Computed values

We ran r²SCAN on NaLiAg₂Sr₂S₄ (Cm) and found that its mean bond length at the Li site for 4-fold coordination is 2.593 Å and its mean bond length at the Ag site for 4-fold coordination is 2.643 Å.